Computed values

1. CdCu₂SiTeS₃ [Cm, monoclinic]: GGA-PBEsol unit cell volume 329.0 Å³, number of formula units Z 2, volume per atom 20.56 Å³
2. PtBa₂K₂ [P3̄m1, trigonal]: r²SCAN unit cell volume 286.2 Å³, number of atoms in the cell 5
3. ZnAgRbS₂ [C2/c, monoclinic]: r²SCAN unit cell volume 479.7 Å³, number of atoms in the cell 20
4. VB3 [R-3m]: PET-MAD-S 1.6 (machine-learned potential) unit cell volume (hexagonal axes) 186.2 Å³, number of formula units Z 6, volume per atom 7.757 Å³
5. As₂TlO₄F [C2/m, monoclinic]: r²SCAN (remark: doubtful: it relaxed to a cell whose proportions differ from the given one's by over 8%) unit cell volume 208.7 Å³, number of formula units Z 2, volume per atom 13.04 Å³
6. pyrite-type silicon(IV) oxide: LDA unit cell volume 87.23 Å³, number of formula units Z 4
7. IrGdSr₂O₆ [C2/m, monoclinic]: r²SCAN unit cell volume 280.0 Å³, number of formula units Z 2
8. Rh₂IrTi₃ [P4/mmm, tetragonal]: PET-OMat-S (machine-learned potential) unit cell volume 90.10 Å³, number of formula units Z 1, volume per atom 15.02 Å³
9. Fe₃CaO₄ [Pm3̄m, cubic]: GGA-PBEsol unit cell volume 83.80 Å³, number of atoms in the cell 8, volume per atom 10.47 Å³
10. HgSi₂O₄ [Imma, orthorhombic]: r²SCAN unit cell volume 455.0 Å³, number of formula units Z 4
11. digold trioxide [Fdd2, orthorhombic]: r²SCAN unit cell volume 531.2 Å³, number of atoms in the cell 40
12. gallium(III) antimonide: PBE+D3(BJ) unit cell volume (Z = 4) 230.4 Å³, volume per atom 28.79 Å³
13. Fe₂LuSi₂ [I4/mmm, tetragonal]: GGA-PBEsol unit cell volume 140.0 Å³, number of atoms in the cell 10
14. Ag₃Nb₄ [P6/mmm, hexagonal]: LDA unit cell volume (Z = 1) 118.7 Å³
15. LiKCsSb [P2₁/m, monoclinic]: r²SCAN unit cell volume 310.5 Å³, number of atoms in the cell 8
16. ZrTaCN [R3m, rhombohedral]: r²SCAN unit cell volume (hexagonal axes) 139.9 Å³, number of atoms in the cell 12